Computed values

PBE+U gives FeLi2C2O6 [P21/c] a conventional cell volume of 294.1 Å³ and a number of atoms in the cell of 22.
r2SCAN predicts that CoPtNi2Si5 [Imm2] has a volume of the conventional unit cell of 239.2 Å³ and a number of atoms in the cell of 18.